DFT results

Q: What does r2SCAN meta-GGA give for KO<sub>2</sub>Sm (R-3m)?
A: The minimum anti-site pair energy is 2.47 eV.

Task: estimate the r2SCAN meta-GGA result for zinc titanium nitride (ZnTiN<sub>2</sub>) (Pna2<sub>1</sub>).
Answer: minimum anti-site pair energy 0.76 eV